Simulation summary

compound; symmetry; theory; mean atomic volume [Å3/atom]
Ga1 N3 Zn3; R3m; r²SCAN; 11.6
Cu2 Hf1 Zn1; P4/mmm; DFT-LDA; 14.3